Calculated properties

ordered In₀.₂₅Ga₀.₇₅Sb in No. 160 / PBE / volume of the unit cell (hexagonal axes, 24 atoms): 759.1 Å³